Computed values

compound & symmetry & system & measured & theory & remark & result \\
\hline
YPd3Si2 & C2/m & - & - & DFT (r2SCAN) & - & n(Y 4d) per atom summed over filled states 2.0; centroid of the occupied Y 4d PDOS (E_F = 0) -2.70 eV; n(Pd 4d) per atom summed over filled states 9.2; centroid of the occupied Pd 4d PDOS (E_F = 0) -3.87 eV; n(Si 3p) per atom summed over filled states 2.9; centroid of the occupied Si 3p PDOS (E_F = 0) -3.66 eV \\
C8H7Co2O6P & Cc & - & - & r2SCAN+rVV10 & - & B/G ratio 1.97; compressional wave velocity 4.35 km s⁻¹; shear wave velocity 2.39 km s⁻¹; mean sound velocity v_m 2.67 km s⁻¹; θ_D 374 K; minimum phonon thermal conductivity 1.1 W/(m K) \\
La4MgAg5 & P4/mmm & - & - & DFT (r2SCAN) & metallic, and in good metals electrons carry most of the heat & B/G ratio 3.56; compressional wave velocity 3.20 km s⁻¹; shear wave velocity 1.45 km s⁻¹; mean sound velocity v_m 1.63 km s⁻¹; θ_D 164 K; minimum phonon thermal conductivity 0.39 W/(m K) \\
Li2RhPtCd2In2 & P-4m2 & - & - & DFT (r2SCAN) & - & mean atoms-in-molecules (AIM) charge on Li 0.86 e; mean atoms-in-molecules (AIM) charge on Rh -1.01 e; mean atoms-in-molecules (AIM) charge on Pt -1.32 e; mean atoms-in-molecules (AIM) charge on Cd 0.08 e; mean atoms-in-molecules (AIM) charge on In 0.23 e \\
ScCoGa4 & Cmcm & - & - & PBEsol+DMFT at 600 K with a fixed double counting, paramagnetic & - & DMFT bandgap E_g in the PM phase 0.0 eV; mass enhancement m*/m from DFT+DMFT 1.14; Sommerfeld coefficient γ per formula unit from DMFT 6.2 mJ/(mol K²); largest instantaneous local magnetic moment along one axis from DMFT 1.35 μB; largest persistent on-site moment along one axis in the paramagnetic DMFT solution 0.09 μB \\
La4Pd5Au2 & P2/m & - & - & DFT (r2SCAN) & - & shear elastic modulus 25.2 GPa; tensile modulus 69.2 GPa; transverse contraction ratio 0.37; ρ_calc 9.60 g/cm^3; bulk modulus under hydrostatic loading 88.8 GPa; elastic anisotropy (universal index) 0.22 \\
NdSb3Te6 & R3m & - & - & hybrid DFT (HSE06) & 4f levels left out & calculated E_g^dir 0.67 eV \\
Sc3Ni2Rh & P4/mmm & - & - & DFT (r2SCAN) & - & V_zz at the Ni nucleus 0.20 ×10²¹ V/m²; EFG asymmetry (Ni) 0.00; absolute value of the nuclear quadrupole coupling constant of nickel 0.777 MHz; Ni NQR frequency ν_NQR (highest line) 0.389 MHz; V_zz at the Rh nucleus 2.35 ×10²¹ V/m²; EFG asymmetry (Rh) 0.00 \\
SrRhF6 & P-1 & - & - & DFT (r2SCAN) & - & magnetization M 0.1 μ_B/atom \\
TlAc(SeO4)2 & C2/m & - & - & DFT (r2SCAN) & - & shortest Se–O distance 1.61 Å; shortest Ac–O distance 2.53 Å; shortest Tl–O distance 2.88 Å \\
Fm-3m Al(110) on Pbcn CaB2O4(001) & - & - & - & r2SCAN+rVV10 & - & smallest cross-interface atomic separation 1.86 Å; interface dipole (ID) 1.81 eV \\
ZnHfO3 & R-3c & conduction electrons & - & HSE06 + SOC & - & 600 K Seebeck coefficient when doped to 1e+18 carriers per cubic centimeter -469 μV K⁻¹; 600 K Seebeck coefficient when doped to 1e+19 carriers per cubic centimeter -274 μV K⁻¹; 600 K Seebeck coefficient when doped to 1e+20 carriers per cubic centimeter -108 μV K⁻¹ \\
SrIr2Ga9 & P6/mmm & - & - & DFT (r2SCAN) & - & average interband dielectric loss factor ε″ over the 800–2500 nm band 16 \\
LaY3Pt2 & Pmc2_1 & - & - & DFT (r2SCAN) & - & n(La 5d) per atom summed over filled states 2.3; centroid of the occupied La 5d PDOS (E_F = 0) -1.89 eV; n(La 4f) per atom summed over filled states 0.2; centroid of the occupied La 4f PDOS (E_F = 0) -2.05 eV; n(Y 4d) per atom summed over filled states 2.0; centroid of the occupied Y 4d PDOS (E_F = 0) -1.92 eV \\
NASICON-type rubidium zirconium phosphate & - & native O interstitial & - & r2SCAN with HSE06 band edges & - & trap level E_t − E_v (0/+) 1.18 eV; trap depth E_c − E_t (0/+) 5.14 eV; trap level E_t − E_v (-/0) 2.82 eV; trap depth E_c − E_t (-/0) 3.51 eV; trap level E_t − E_v (2-/-) 3.69 eV; trap depth E_c − E_t (2-/-) 2.63 eV \\
Li2NiW2O8 & P-1 & - & - & hybrid DFT (HSE06) & - & calculated electronic band gap 4.7 eV \\
defect chalcopyrite manganese thiogallate & - & - & MnGa2S4 (α, C2/c): density 3.6 g/cm³ (X-ray density) & DFT (r2SCAN) & - & energy above hull (E_hull) 0.0 meV per atom; cohesive energy E_c 3.88 eV/atom; ρ_calc 3.50 g/cm^3 \\
Cs2KNa2ReO6 & C2/m & - & - & r2SCAN shifted to the HSE06 gap & - & n_c(589 nm) 1.96; refractive index along a* (λ = 589 nm) 1.98; refractive index n_b at 589 nm 2.01 \\
LiEu2Fe2N3 & C2/c & - & - & DFT (r2SCAN) & - & local magnetic moment on Eu 6.56 μB \\
rutile tin dioxide & - & substitutional S on the O site, growth conditions giving the lowest defect formation energy & - & r2SCAN with HSE06 band edges & - & defect formation energy at mid-gap 2.45 eV \\
tricopper silicide & I4/mmm & - & - & DFT (r2SCAN) & - & B/G ratio 2.51; compressional wave velocity 5.63 km s⁻¹; shear wave velocity 2.88 km s⁻¹; mean sound velocity v_m 3.22 km s⁻¹; θ_D 424 K; minimum phonon thermal conductivity 1.2 W/(m K) \\
CrP2S7 & C2 & - & - & r2SCAN+rVV10 & - & average volume per atom 24 Å³/atom \\
RbSiH2 & C2 & - & - & DFT (PBEsol) & without LO-TO splitting & maximum zone-center phonon frequency (no LO-TO splitting) 1877 cm-1 \\
SrPdN & P4_2/mmc & - & - & DFT (r2SCAN) & - & shortest Pd–N distance 1.93 Å; shortest Sr–N distance 2.69 Å \\